* Zr2InAlC (#123): LDA unit-cell volume (Z = 1) 82.64 Å³, volume per atom 16.53 Å³
* La2GeS (#141): r2SCAN cell volume (16 atoms) 454.4 Å³, volume per atom 28.40 Å³
* RuNi3Si4 (Pm): GFN1-xTB (tight binding) unit cell volume 113.2 Å³, number of formula units Z 1
* Cs4PdTe2 (#166): r2SCAN+rVV10 unit cell volume (hexagonal axes, 21 atoms) 1003 Å³
* Zr4Co3NiSi4 (#6): PET-OMat-S (machine-learned potential) unit-cell volume 178.6 Å³, number of atoms in the cell 12, volume per atom 14.88 Å³
* MnNbVO6 (#146): PBE+U cell volume V (hexagonal axes) 1068 Å³, number of atoms in the cell 81, volume per atom 13.19 Å³
* LaNiSi2 (#160): HSE06 unit-cell volume (hexagonal axes) 222.8 Å³, number of atoms in the cell 12, volume per atom 18.57 Å³
* HfSSe (P3m1): PBE+D3(BJ) (remark: doubtful) unit-cell volume 68.59 Å³, number of formula units Z 1
* PtGeSi (#189): vdW-DF3-opt1 unit-cell volume (Z = 3) 148.1 Å³
* CuAuSn (#216): revTPSS unit-cell volume (12 atoms) 236.5 Å³
* Bi2Mo3O12 (P21/c): PBEsol volume of the conventional unit cell (Z = 4) 944.5 Å³
* Zn5S4Se (#82): r2SCAN unit cell volume 403.2 Å³, number of formula units Z 2
* V12FeCoNi2 (Fm-3): AM05 unit cell volume (64 atoms) 778.0 Å³
* Tl5Tm2Bi3Te10 (#63): r2SCAN+rVV10 volume of the unit cell 2784 Å³, number of atoms in the cell 80
* half-Heusler LiZnAs (#216): PBEsol+U unit cell volume (Z = 4) 201.3 Å³, volume per atom 16.77 Å³
* CaSnO3 (Pnma): r2SCAN+rVV10 unit cell volume (Z = 4) 245.6 Å³
* PtCu6Al7 (#10): MACE-MPA-0 (machine-learned potential) (remark: doubtful: it relaxed to a cell whose proportions differ from the given one's by over 8%) volume of the conventional unit cell (Z = 1) 189.6 Å³, volume per atom 13.54 Å³
* Y3Pt2Ni (P21/m): PBEsol unit cell volume (12 atoms) 250.4 Å³
* InAl2P2As (#8): HSE06 conventional cell volume 274.5 Å³, number of formula units Z 2, volume per atom 22.87 Å³
* Ru3HgC (Pm-3m): LDA (remark: doubtful) unit cell volume 65.32 Å³, number of formula units Z 1
* Sr10N5BrCl4 (#166): r2SCAN conventional cell volume (hexagonal axes, 60 atoms) 1399 Å³
* SiSn (#9): PBEsol unit-cell volume 634.1 Å³, number of atoms in the cell 24, volume per atom 26.42 Å³
* Au2CdGeS3Se (Cm): PBEsol conventional cell volume 360.1 Å³, number of atoms in the cell 16
* MgY2Ag (#99): PET-OMat-S (machine-learned potential) unit cell volume (4 atoms) 102.9 Å³